Computed values

formula, symmetry, functional, result
BaCs2PaSe4, P2/m, r2SCAN+rVV10, minimum protactinium–selenium bond distance d_min 2.84 Å; minimum barium–selenium bond distance d_min 3.21 Å; minimum cesium–selenium bond distance d_min 3.53 Å
H4O9P2V, P4/ncc, hybrid DFT (HSE06), computed electronic band gap 4.12 eV
La5Te4Zn, I4/m, r2SCAN+rVV10, "CIE L* 56; CIE a* 16; CIELAB b* (+ yellow, − blue) 5; chroma C* 16"
GdO8TlW2, C2/c, DFT (r2SCAN), ΔE_hull 0.0 meV per atom; cohesive energy per atom 6.30 eV per atom; density ρ 8.74 g/cc; formation energy with SOC -2.544 eV per atom